Task: estimate the r2SCAN+U shifted to the HSE06 gap result for K2NaV3F12 (R-3).
Answer: direct absorption onset at α = 1 μm⁻¹ 3.23 eV, calculated absorption onset relative to the band gap 0.00 eV, direct absorption onset at α = 10 μm⁻¹ 3.26 eV, coefficient of direct absorption for 589 nm light 0.00 per μm and ideal solar cell efficiency η (thickness L = 0.5 μm, direct absorption) 1.4 %

Q: What does r²SCAN give for CaAuGa2Al (Imm2)?
A: The interband part of Im ε(ω) at a photon energy of 3 eV is 17 and the interband part of Im ε(ω) at a photon energy of 5 eV is 5.2.

Q: What does rMS-RPBEl give for the (1 1 1) surface of RhIn2 (Fm-3m) (10.9 Å thick layer)?
A: The γ_surf is 0.81 J/m2.

Q: What does PBEsol give for β-Mg2P2O7 (C2/m)?
A: The crystallographic density Dx is 3.147 g/cm³, the average nearest-neighbor distance is 1.629 Å, the a is 6.447 Å, the lattice constant b is 8.302 Å, the cell parameter along the c axis is 4.511 Å and the conventional unit cell angle β is 103.4 deg.
Measurements on Mg2P2O7 (monoclinic, P21/c) find a density of 3.058 g/cm³.